hexagonal MnFeGe, +2% strain applied along the [1-100] axis by MACE-MPA-0 (machine-learned potential) -> elastic strain energy 1.945 meV/atom, uniaxial stress (tension positive) 2.265 GPa